| compound | symmetry | theory | result |
|---|---|---|---|
| PbCdS2 | R3m | DFT-PBE | cell volume V (hexagonal axes) 369.5 Å³; number of formula units Z 3; volume per atom 30.79 Å³ |
| zincblende ZnSe | - | PET-MAD-S 1.6 (machine-learned potential) | cell volume V (8 atoms) 181.9 Å³ |